When SnSi3Ge4 in R3m is calculated with LDA, the volume of the unit cell (hexagonal axes) is 549.4 Å³, the number of formula units Z is 3 and the volume per atom is 22.89 Å³. When Li3FeO2F2 in P2/c, #13 is calculated with r2SCAN+U, the volume of the unit cell is 140.5 Å³ and the number of formula units Z is 2. We ran PBEsol on ordered In0.5Al0.5P0.25As0.75 in P3m1, #156 and found that its volume of the unit cell (8 atoms) is 197.8 Å³ and its volume per atom is 24.73 Å³. When Ir3Te2Se4 in Cm, #8 is calculated with PET-MAD-S 1.6 (machine-learned potential), the volume of the unit cell (18 atoms) is 380.7 Å³. When Sn2HfTiO6 in Fm-3m, #225 is calculated with MACE-MPA-0 (machine-learned potential), the volume of the unit cell is 527.8 Å³ and the number of formula units Z is 4. When ordered NiTe0.5S1.5 in P-3m1, #164 is calculated with r2SCAN+rVV10, the volume of the unit cell (12 atoms) is 207.6 Å³. We ran HISS on BaCdAu2Ag in F222, #22 and found that its volume of the unit cell is 507.0 Å³ and its number of formula units Z is 4. When Hg3STe2 in Imm2 is calculated with MS1, the volume of the unit cell (12 atoms) is 380.2 Å³. When Cr2Sn2S5 in P-1, #2 is calculated with r2SCAN+rVV10, the volume of the unit cell is 956.7 Å³, the number of atoms in the cell is 45 and the volume per atom is 21.26 Å³. We ran r²SCAN on Zr3V3SiAs2 in P-62m, #189 and found that its volume of the unit cell is 150.3 Å³ and its number of atoms in the cell is 9. We ran r2SCAN+rVV10 on Cs7TaAs4 in Pmn21, #31 and found that its volume of the unit cell (Z = 2) is 952.8 Å³. When CdGa2SiN4 in Pmn21, #31 is calculated with HSEsol, the volume of the unit cell is 181.6 Å³ and the number of formula units Z is 2. We ran rVV10 on Sr2SnPbBr8 in C2/m and found that its volume of the unit cell is 854.8 Å³ and its number of atoms in the cell is 24. When SrInGeH in P3m1 is calculated with SCAN+rVV10, the volume of the unit cell (Z = 1) is 85.73 Å³ and the volume per atom is 21.43 Å³. When ordered GaTe0.5Se0.5 in R3m, #160 is calculated with PBE+D3(BJ), the volume of the unit cell (hexagonal axes, 12 atoms) is 325.5 Å³ and the volume per atom is 27.12 Å³. We ran PET-OMat-S (machine-learned potential) on Mg3Cd5S5Te3 in P3m1, #156 and found that its volume of the unit cell is 458.8 Å³ and its number of formula units Z is 1.